Computed values

TiS3 (P21/m), interstitial Na by the study of a defect (r²SCAN+rVV10, against HSE06's band edges) -> defect formation energy at mid-gap under the most favorable growth conditions 1.15 eV, formation energy of the interstitial with the Fermi level at midgap, referenced to the pure element -1.08 eV
β-Mg2Si, Zn_Mg defect, in the growth that favours it most by r²SCAN with HSE06 band edges -> E_f(q = 0, EF = E_VBM) 0.46 eV